DFT results

rhombohedral BiS₃ in R3m was studied in PBEsol, where its volume of the conventional unit cell (hexagonal axes, Z = 3) equals 292.7 Å³.
Fe6Co6Si5Te3 in P-6 was studied in r2SCAN, where its volume of the conventional unit cell (20 atoms) equals 292.6 Å³ and its volume per atom equals 14.63 Å³.
Within r2SCAN, monoclinic Sn₆Cu₃Ir₈Zr₇Sc₃Li₄Sb₄ in Pm is found to have a volume of the conventional unit cell (35 atoms) of 648.6 Å³.
Yb2Cu2Al in Immm was studied in r2SCAN, where its volume of the conventional unit cell (10 atoms) equals 196.6 Å³ and its volume per atom equals 19.66 Å³.